## Al₅Cu₆Ta [Cmmm, No. 65]
r2SCAN results
unit-cell volume: 320.9 Å³
number of formula units Z: 2